Computed values

Cu3LiS2 (space group Ibam) / r2SCANh / net moment 0.00 μB per formula unit
UZnSr2O6 (space group P21/c) / r2SCAN meta-GGA / net moment 0.00 μB per formula unit
Tl3La2Ca3 (space group P63/mcm) / DFT (PBE) / net moment 0.00 μB per formula unit
Ag2AlO4B (space group Pna21) / r2SCAN meta-GGA / net moment 0.00 μB per formula unit
CsPbO4C (space group Cm) / r2SCAN+rVV10 / net moment 0.00 μB per formula unit
Zn13Al3 (space group P-6m2) / r2SCAN+rVV10 / net moment 0.00 μB per formula unit
Ti2WCr3C6 (space group C2/m) / DFT (PBEsol) (remark: another spin order may be lower) / net moment 2.14 μB per formula unit
Ni2MnLi6O6 (space group C2/c) / PBE+U / net moment 0.00 μB per formula unit
CoNi2Cu (space group R3m) / r2SCAN meta-GGA / net moment 3.14 μB per formula unit
HfCuTlSe3 (space group Cmcm) / r2SCAN+rVV10 / net moment 0.00 μB per formula unit
AlPt2La (space group Pnma) / r2SCAN meta-GGA / net moment 0.00 μB per formula unit
Cu2CsI3 (space group Cmcm) / HSEsol / net moment 0.00 μB per formula unit
Yb5Si3 (space group I4/mcm) / r2SCAN meta-GGA (remark: the magnetic order is undecided) / net moment 0.51 μB per formula unit
MoGeO4 (space group I41md) / r2SCAN meta-GGA / net moment 2.00 μB per formula unit
Cr7MnO12 (space group R-3) / r2SCAN meta-GGA (remark: another spin order may be lower) / net moment 25.0 μB per formula unit
MoCdMg2O6 (space group R3) / BEEF-vdW / net moment 0.00 μB per formula unit